## intermetallic Mg2ScAg (P4/mmm)
SevenNet-l3i5 (machine-learned potential) results
remark: doubtful: the cell and its end members may not have kept one structure
energy of mixing from MgSc and MgAg in the Pm-3m structure: 43.35 meV/atom

## strontium monoaluminate (P6_3)
r²SCAN results
mean Bader basin volume (Sr): 17.9 Å³
mean Bader basin volume (Al): 3.5 Å³
mean Bader basin volume (O): 17.8 Å³

## SeAtBr (P1)
r²SCAN+rVV10 results
energy above hull: 39 meV/atom
density: 5.28 g/cm³
formation energy with spin-orbit coupling: -0.080 eV/atom

## CaPu2F7 (calcium plutonium fluoride) (R-3m)
r²SCAN+U results
volume: 16.2 Å³/atom

## Sr3As4 (strontium arsenide) (Fdd2), C(As) center, Wyckoff site 16b, x = 0.09, y = 0.5, z = 0.0, growth conditions minimizing the defect formation energy
r²SCAN+rVV10 with HSE06 band edges results
formation energy with Fermi level at valence band top (charge +1): 2.77 eV
formation energy with Fermi level at valence band top (charge 0): 3.39 eV
formation energy with Fermi level at valence band top (charge -1): 4.33 eV

## intermetallic Fe3Pt (Fm-3m)
r²SCAN results
density: 11.59 g/cm³
energy above competing phases: 26 meV/atom
cohesive energy: 5.10 eV/atom
states at Fermi level: 0.58 per eV per atom

## L21 Co2FeSi
r²SCAN results
mean on site force constant (Co): 201 N/m
mean on site force constant (Fe): 207 N/m
mean on site force constant (Si): 170 N/m

## intermetallic Ba2IrPtZn6(111) surface (Fm-3m), Pt-terminated, with BaZn3 beneath
r²SCAN results
work function: 3.35 eV

## C5H5N6NaO (P2_1/c)
r²SCAN+rVV10 results
quadrupole coupling size (O): 8.71 MHz
highest NQR line (O): 2.37 MHz

## Mg3PtAl3Si2 (magnesium platinum aluminum silicide) (P-62m)
r²SCAN results
unscreened plasma energy of free electrons: 4.39 eV
least unscreened plasma energy over polarisations: 3.91 eV
lowest plasmon: 16.57 eV
sunlight absorbed by an opaque piece: 45 %
daylight through a 10 nm film: 15 %
width of hyperbolic range: 0.00 eV

## La4SiTeSe2 (P2/m)
r²SCAN+rVV10 results
field gradient Vzz (Si): 0.24 ×10²¹ V/m²
field gradient's asymmetry (Si): 0.91
field gradient Vzz (Te): -2.65 ×10²¹ V/m²
field gradient's asymmetry (Te): 0.79

## ZnGaN2 (zinc gallium nitride) (P3m1)
r²SCAN results
density: 5.42 g/cm³
energy above competing phases: 48 meV/atom
cohesive energy: 3.76 eV/atom
states at Fermi level: 0.03 per eV per atom

## BaAu2 (I41/amd)
r²SCAN results
unscreened plasma energy of free electrons: 3.50 eV
least unscreened plasma energy over polarisations: 2.77 eV
lowest plasmon: 7.37 eV
sunlight absorbed by an opaque piece: 52 %
daylight through a 10 nm film: 33 %
width of hyperbolic range: 0.00 eV

## intermetallic LiRhIn2(111) surface (Fm-3m), In-terminated, with Rh beneath
r²SCAN results
work function: 4.27 eV

## RbLi2CrO4 (rubidium lithium chromium oxide) (I-42m), non-spin-polarized
r²SCAN results
density of states within about 0.4 eV of the Fermi level: 0.653 states/eV per atom
energy relative to the ferromagnetic start: 558.5 meV per Cr atom

## intermetallic LaRhGa (Pnma)
r²SCAN results
mean Bader basin volume (La): 21.9 Å³
mean Bader basin volume (Rh): 22.7 Å³
mean Bader basin volume (Ga): 17.9 Å³